## α-zirconium in P6_3/mmc
PBEsol results
cell volume V: 45.12 Å³
number of atoms in the cell: 2

## cesium bisulfide in R3m
PBEsol results
cell volume V (hexagonal axes, Z = 3): 266.4 Å³
volume per atom: 29.59 Å³